First-principles data

Within r²SCAN+rVV10, Ga2 Mg3 Se6 (R3) is found to have a theoretical band gap of the nonpolar reference structure of 0.91 eV. Cr1 Ga2 O6 V1 (R3) was studied in r²SCAN+U, where its theoretical band gap of the nonpolar reference structure equals 1.49 eV.